Calculated properties

r2SCAN meta-GGA predicts that the (111) surface of fluorite-type CoSi2 (Fm-3m) (ending in Si over Co) has a workfunction of 5.24 eV. Measurements on CoSi2 (Fm-3m) find a work function of 4.55 eV (polycrystal).
GGA-PBEsol gives a (11-20)-oriented film of C2Ta2V (roughly 9 angstroms thick, using the ordered phase's crystallographic axes, outermost tantalum atoms replaced by niobium) a workfunction of 3.55 eV.
r2SCAN meta-GGA predicts that a (100) slab of orthorhombic CaO3V has a workfunction of 4.09 eV.